Simulation summary

| formula | symmetry | system | theory | remark | result |
|---|---|---|---|---|---|
| (310) spinel CoCr2O4 surface | - | - | HSE06, as a correction to r²SCAN+rVV10 | from the mean of two faces 0.7 eV apart | surface ionization energy I from DFT-HSE06 6.05 eV; depth of the HSE06 conduction band minimum below the vacuum level 2.21 eV |
| (0001) AsInO3 surface | R-3, no. 148 | - | HSE06, as a correction to r²SCAN+rVV10 | - | surface ionization energy I from DFT-HSE06 6.61 eV; depth of the HSE06 conduction band edge below the vacuum level at the most stable surface 2.49 eV |
| (010) Li4Ni3O16P4Sn surface | Pm, no. 6 | - | HSE06, as a correction to r²SCAN+U+rVV10 | from the mean of two faces 0.5 eV apart; a learned potential puts a cut that couldn't be used 0.31 J/m² lower | surface ionization energy I from DFT-HSE06 5.78 eV; depth of the HSE06 conduction band edge below the vacuum level at the most stable surface 2.61 eV |
| (10-10) wurtzite MgTe surface | - | atoms: as cut, against: CdTe | HSE06, as a correction to r²SCAN+rVV10 | - | surface ionization energy I from DFT-HSE06 5.47 eV; depth of the HSE06 conduction band minimum below the vacuum level 2.11 eV |
| CuAl3As2Se2 | P-4m2 | (001) surface | HSE06, as a correction to r²SCAN+rVV10 | - | surface ionization energy I from DFT-HSE06 5.45 eV; depth of the HSE06 conduction band minimum below the vacuum level 3.43 eV |
| (001) Mg4NaP3 surface | P4/mmm, no. 123 | against: water | HSE06, as a correction to r²SCAN+rVV10 | the crystal distorts in a learned potential | surface ionization energy I from DFT-HSE06 4.19 eV; depth of the HSE06 conduction band minimum below the vacuum level 2.76 eV |
| (010) Al2InP3 surface | Cc, no. 9 | - | HSE06, as a correction to r²SCAN+rVV10 | - | surface ionization energy I from DFT-HSE06 5.97 eV; depth of the HSE06 conduction band edge below the vacuum level at the most stable surface 3.71 eV |
| Ag2CdGeTe3Se | Cm | (221) surface | HSE06, as a correction to r²SCAN+rVV10 | - | surface ionization energy I from DFT-HSE06 5.42 eV; depth of the HSE06 conduction band edge below the vacuum level at the most stable surface 4.69 eV |
| (110) CrGeO6Sb surface | P4_2nm, no. 102 | - | HSE06, as a correction to r²SCAN+U+rVV10 | - | surface ionization energy I from DFT-HSE06 8.78 eV; depth of the HSE06 conduction band edge below the vacuum level at the most stable surface 4.98 eV |
| (010) CdInSbTe surface | Pmn2_1, no. 31 | - | HSE06, as a correction to r²SCAN+rVV10 | - | surface ionization energy I from DFT-HSE06 5.01 eV; depth of the HSE06 conduction band edge below the vacuum level at the most stable surface 3.97 eV |